Calculated properties

V6Ga2CN [C2/m, No. 12] was studied in mBEEF (remark: doubtful: it includes the strain energy of another functional's geometry), where its energy of formation equals -0.61 eV/atom.
MgSc2Ge2 [P4/mbm, No. 127] was studied in SevenNet-l3i5 (machine-learned potential), where its energy of formation equals -0.70 eV/atom.
A random alloy of Sc0.9In0.1NbO4 [P2/c, No. 13] was studied in r²SCAN, where its energy of formation equals -3.27 eV/atom.
Within SevenNet-l3i5 (machine-learned potential), NiPt3Te4 [Fmmm, No. 69] is found to have an energy of formation of -0.24 eV/atom.
Within LDA, GaAlO3 [R3c, No. 161] (remark: doubtful: it includes the strain energy of another functional's geometry) is found to have an energy of formation of -2.94 eV/atom.
Within PBEsol, ordered ZnGe0.5Si0.5Sb2 [I-42m, No. 121] is found to have an energy of formation of 0.06 eV/atom.
Cu3In8GaSe14 [P1, No. 1] was studied in r²SCAN, where its energy of formation equals -0.61 eV/atom.
YMnNi4 [F-43m, No. 216] was studied in r²SCAN, where its energy of formation equals -0.32 eV/atom.
CaSiBr6 [R-3] was studied in r²SCAN, where its energy of formation equals -1.33 eV/atom.
Ti15Mn8Co8Ga [F-43m, No. 216] was studied in r²SCAN, where its energy of formation equals -0.27 eV/atom.
La2NiPdCu [P2_1/m, No. 11] was studied in r²SCAN, where its energy of formation equals -0.43 eV/atom.
AuAs3O6 [P2/m, No. 10] was studied in r²SCAN, where its energy of formation equals -0.67 eV/atom.
Cr3MnSe8 [R-3m, No. 166] was studied in r2SCAN-L (remark: doubtful: it includes the strain energy of another functional's geometry), where its energy of formation equals -0.60 eV/atom.
Within r²SCAN, Nb2BS [P63/mmc] is found to have an energy of formation of -1.02 eV/atom.
Within r²SCAN, Rh4Zn3Al [P4/mmm] is found to have an energy of formation of -0.65 eV/atom.
Within SevenNet-l3i5 (machine-learned potential), Rb2MgZn2Se4 [C2/m, No. 12] is found to have an energy of formation of -1.02 eV/atom.